Simulation summary

Calculations on Au5Sc (No. 12) with DFT-r2SCAN yield a G of 26.0 GPa, a modulus of elasticity of 73.2 GPa, a ν of 0.41, a theoretical density of 15.9 g/cm^3, a bulk modulus B of 134 GPa and an elastic anisotropy (universal index) of 2.0.

With DFT-r2SCAN, we obtain for CsTi3W4Si14N28 (P-6) a G of 43 GPa and a modulus of elasticity of 108 GPa.